Calculated properties

Cs2Sn2O3 (space group R-3m)
functional: r²SCAN
high-frequency dielectric constant ε∞ (r2SCAN): 4.51

RbSrBi2O6 (space group P4/mmm)
functional: r²SCAN
magnetization M: 0.00 μB per atom

MnTeO3 (space group R3c)
functional: r2SCAN+rVV10
magnetization M: 0.00 μB per atom

SnP (space group P-3m1), Bi substituting for Sn, 1 in 18
functional: PBE+D3(BJ)
substitutional energy: 0.61 eV